{"compound": "monoclinic Ir(SH)S", "space_group": "P2₁/m", "method": "r²SCAN+rVV10", "mean electron mass [electron masses]": 0.53}
{"compound": "monoclinic Rb₃Ag₂CoF₉", "space_group": "C2/m", "method": "r²SCAN+U", "net moment [μB per atom]": 0.20}
{"compound": "ZnAl2S4", "space_group": "Fd-3m", "system": "N on S's site", "method": "r²SCAN with HSE06 band edges", "remark": "further charges may be stable", "zero phonon line (electron capture at charge 0) [eV]": 2.74}
{"compound": "monoclinic Bi₂O₂(SO₄)", "space_group": "C2/c", "system": "Ni_Bi center", "method": "r²SCAN with HSE06 band edges", "remark": "further charges may be stable", "emission width at 300 K (electron capture at charge 0) [eV]": 0.65}
{"compound": "a-Ge₀.₂₉As₀.₂₆Te₀.₁₅Se₀.₃", "method": "r²SCAN with HSE06's shift", "remark": "a learned potential made the glass", "refractive index at 1550 nm": 3.460}
{"compound": "cubic Cs₂AgInAt₆", "space_group": "Fm3̄m", "method": "r²SCAN+rVV10", "electrons per atom (filled shells, In 5p)": 1.7, "band centre from the Fermi level (filled shells, In 5p) [eV]": -5.03, "electrons per atom (filled shells, At 6p)": 5.4, "band centre from the Fermi level (filled shells, At 6p) [eV]": -1.49}
{"compound": "orthorhombic Na₂Mg₂FeH₈", "space_group": "Pbam", "system": "mobile electrons", "method": "r²SCAN + spin-orbit coupling", "Seebeck coefficient at 300 K (doping 1e+18 per cm³) [μV/K]": -596, "Seebeck coefficient at 300 K (doping 1e+19 per cm³) [μV/K]": -398, "Seebeck coefficient at 300 K (doping 1e+20 per cm³) [μV/K]": -204, "Seebeck coefficient at 300 K (doping 1e+21 per cm³) [μV/K]": -57}
{"compound": "P-421m BaSe3(100) on P63mc CdS(0001)A", "method": "r²SCAN+rVV10 with HSE06 band edges", "valence offset (film less substrate) [eV]": 0.17, "conduction offset (film less substrate) [eV]": -0.17}